Simulation summary

crystal; symmetry; case; method; remark; result
orthorhombic divanadium pentoxide; No. 62; Li interstitial; r2SCAN+rVV10 with HSE06 band edges; further charges may be stable; "N_unpaired (q = +1) 0.00; N_unpaired (q = 0) 1"
B-diniobium pentoxide; No. 15; native Nb interstitial; r2SCAN with HSE06 band edges; further charges may be stable; "N_unpaired (q = +5) 0.00; N_unpaired (q = +3) 0.00; N_unpaired (q = +2) 1; N_unpaired (q = +1) 0.00"
Ruddlesden-Popper Ti₂Ca₃O₇; -; Nb-for-Ti substitution; r2SCAN with HSE06 band edges; further charges may be stable; "N_unpaired (q = +1) 0.00; N_unpaired (q = 0) 1"
orthorhombic PdNa₂O₂; No. 71; vanadium-for-Pd substitution; r2SCAN with HSE06 band edges; -; "N_unpaired (q = +1) 0.00; N_unpaired (q = 0) 1"